Within r2SCAN+U, FeZn3O4 (space group #38) is found to have a bulk modulus B_0 of 143 GPa.
Sc2Ca3Si3O12 garnet was studied in r2SCAN, where its bulk modulus B_0 equals 144 GPa.
Within PBEsol, SnPb3Te4 (space group #12) is found to have a bulk modulus B_0 of 45 GPa.
Hf4BN2 (space group #166) was studied in r2SCAN, where its bulk modulus B_0 equals 201 GPa.
Sc12Ni6In (space group Im-3) was studied in r2SCAN, where its bulk modulus B_0 equals 81 GPa.
Zn4AuPt5 (space group #123) was studied in r2SCAN, where its bulk modulus B_0 equals 199 GPa.
Y2CoIr3P4 (space group P-4m2) was studied in r2SCAN, where its bulk modulus B_0 equals 182 GPa.
Within r2SCAN, Ga3Rh2Ru (space group #123) is found to have a bulk modulus B_0 of 217 GPa.
ZnGa2GeAs4 (space group I-42m) was studied in r2SCAN, where its bulk modulus B_0 equals 71 GPa.
Ba4SrCa4 (space group I4/mmm) was studied in r2SCAN, where its bulk modulus B_0 equals 11 GPa.
CuNa2O2 (space group #36) was studied in r2SCAN, where its bulk modulus B_0 equals 74 GPa.
TlZn2Y2 (space group #127) was studied in PET-OMAD-S (machine-learned potential), where its bulk modulus B_0 equals 63 GPa.
Within r2SCAN+rVV10, AlBi2Se2BrCl4 (space group #2) is found to have a bulk modulus B_0 of 24 GPa.
SrBaTeBr2 (space group #10) was studied in HSE06+D3(BJ), where its bulk modulus B_0 equals 21 GPa.
CuAg2Au5 (space group I4/mmm) was studied in r2SCAN, where its bulk modulus B_0 equals 140 GPa.
Experiment gives Sc (P63/mmc) a bulk modulus of 54.6 GPa (hcp). Within vdW-DF-cx, hcp Sc is found to have a bulk modulus B_0 of 57 GPa.